Simulation summary

compound & symmetry & system & theory & remark & result \\
\hline
ThOSe & P4/nmm, #129 & V_{O} defect & DD-RSH-CAM & further charges may be stable & (2+/1+) charge transition level above the VBM 0.90 eV; (2+/1+) charge transition level below the CBM 0.88 eV; (1+/0) charge transition level above the VBM 1.50 eV; (1+/0) charge transition level below the CBM 0.28 eV \\
Tl3BSe3 & P21/m & Br on Se's site, site 4f at 0.25 0.58 0.17 & r²SCAN+rVV10 with HSE06 band edges & - & (1+/0) charge transition level above the VBM 1.23 eV; (1+/0) charge transition level below the CBM 0.01 eV \\
CdZn4Se5 & I-4m2 & Al on Zn's site, site 4e at 0 0 0.39 & DFT-HSE06 & - & (1+/0) charge transition level above the VBM 2.09 eV; (1+/0) charge transition level below the CBM 0.02 eV \\
TaVO₅ & P2₁/c, #14 & Taᵢ defect & DFT-HSE06 & - & (5+/4+) charge transition level above the VBM 2.64 eV; (5+/4+) charge transition level below the CBM 0.97 eV \\
Ba₂Mg₃F₁₀ & C2/m, #12 & Mgᵢ defect & DFT-HSE06 & further charges may be stable & (2+/1+) charge transition level above the VBM 8.33 eV; (2+/1+) charge transition level below the CBM 1.16 eV; (1+/0) charge transition level above the VBM 8.50 eV; (1+/0) charge transition level below the CBM 0.98 eV \\
SiSe₂ & P2₁/c, #14 & B_{Si} defect, Wyckoff position 4e at (0.36, 0.2, 0.36) & DD-RSH-CAM & - & (1+/0) charge transition level above the VBM 0.78 eV; (1+/0) charge transition level below the CBM 3.08 eV; (0/1−) charge transition level above the VBM 1.22 eV; (0/1−) charge transition level below the CBM 2.64 eV \\
4H-SiC & P6₃mc, #186 & B_{C}–Cᵢ pair & DFT-r2SCAN & B_C–C_i(+1) has rearranged away from the named sites & (1+/1−) charge transition level above the VBM 2.18 eV \\
InAlP₂ & I4̄2d, #122 & V_{P} defect & DD-RSH-CAM & further charges may be stable & (3+/1+) charge transition level above the VBM 0.30 eV; (3+/1+) charge transition level below the CBM 2.17 eV; (1+/1−) charge transition level above the VBM 1.64 eV; (1+/1−) charge transition level below the CBM 0.83 eV \\
KGeO(PO4) & Pna21 & V on Ge's site, site 4a at 0.13 0.5 0.56 & r²SCAN with HSE06 band edges & further charges may be stable & (1+/0) charge transition level above the VBM 2.34 eV; (1+/0) charge transition level below the CBM 3.30 eV; (0/1−) charge transition level above the VBM 3.87 eV; (0/1−) charge transition level below the CBM 1.77 eV \\
CdZnTe₂ & P3m1, #156 & Te_{Cd} defect & DFT-HSE06 & - & (2+/1+) charge transition level above the VBM 0.16 eV; (2+/1+) charge transition level below the CBM 1.53 eV; (1+/0) charge transition level above the VBM 0.42 eV; (1+/0) charge transition level below the CBM 1.26 eV; (0/2−) charge transition level above the VBM 1.23 eV; (0/2−) charge transition level below the CBM 0.46 eV \\
MgS₂O₇ & P1̄, #2 & V_{O} defect, lattice site 2i, frac. coords [0.22, 0.52, 0.86] & r²SCAN with HSE06 band edges & From another starting structure this defect rearranged the whole cell, so a lower form exists, its energies are upper limits, and its levels may be wrong & (1−/2−) charge transition level above the VBM 5.89 eV; (1−/2−) charge transition level below the CBM 1.97 eV \\
alpha-Ga₄GeO₈ & - & Ge_{Ga} defect, lattice site 4i, frac. coords [0.46, 0, 0.28] & DFT-HSE06 & - & (1+/1−) charge transition level above the VBM 3.91 eV; (1+/1−) charge transition level below the CBM 0.36 eV \\
MgAl2SiN4 & I-42m & C on N's site & DD-RSH-CAM & - & (3+/2+) charge transition level above the VBM 0.19 eV; (3+/2+) charge transition level below the CBM 5.31 eV; (2+/1+) charge transition level above the VBM 1.01 eV; (2+/1+) charge transition level below the CBM 4.49 eV; (1+/0) charge transition level above the VBM 1.43 eV; (1+/0) charge transition level below the CBM 4.07 eV \\
MgZn₇O₈ & P3m1, #156 & V_{O} defect, Wyckoff position 1b at (1/3, 2/3, 0.88) & DFT-HSE06 & further charges may be stable & (2+/0) charge transition level above the VBM 1.63 eV; (2+/0) charge transition level below the CBM 1.18 eV \\
Ag₂SnTe₂Se & Cmc2₁, #36 & vanadium at the Sn position & r²SCAN+rVV10 with HSE06 band edges & - & (0/1−) charge transition level above the VBM 0.49 eV; (0/1−) charge transition level below the CBM 0.04 eV \\
NaSmSe₂ & R3̄m, #166 & Na_{Sm} defect & DFT-HSE06 & further charges may be stable; 4f levels left out & (0/2−) charge transition level above the VBM 0.53 eV; (0/2−) charge transition level below the CBM 2.01 eV \\